| Formula | Space group | lab value | Functional | Ordinary refractive index at 589 nm | Index of refraction for c-polarized light (589 nm) |
|---|---|---|---|---|---|
| PbCrTcO6 | P312 | - | r2SCAN shifted to the HSE06 gap | 1.45 | 3.28 |
| CdMnIn4S8 | P-4 | - | r2SCAN+rVV10 shifted to the HSE06 gap | 2.48 | 2.46 |
| trigonal NaNpOsO6 | P-31c | - | r2SCAN shifted to the HSE06 gap | 2.98 | 2.28 |
| rhombohedral titanium disulfide (TiS2) | R-3m | TiS2 (P-3m1): refractive index 3.79 (at 589 nm, only one index listed) | r2SCAN+rVV10 shifted to the HSE06 gap | 4.21 | 3.09 |